DFT results

We ran DFT-r2SCAN on the Au$_4$Ca$_3$Sr$_3$ (010) surface (space group Amm2) (Sr termination above SrCaAu$_2$ and, on the other side, Au termination above 2 Ca) and found that its mean E$_{surf}$ is 0.67 J/m2 and its tensile surface stress averaged over both faces and all in-plane directions is 0.8 N/m.
We ran DFT-r2SCAN on the RhMoNb$_2$ (100) surface (space group P4/mmm) (a half layer of MoRh termination above 2 Nb) and found that its outward shift δz of outer Mo atoms with respect to mid-slab is -0.24 Å and its outward shift δz of outer Rh atoms with respect to mid-slab is -0.33 Å.